First-principles data

Crystal, Space group, Theory, Result
Cu2B2Se3S, "C2, monoclinic", r2SCAN, volume of the unit cell (16 atoms) 258.2 Å³
InHfZr4N4, Cm, PBEsol, volume of the unit cell (Z = 2) 286.9 Å³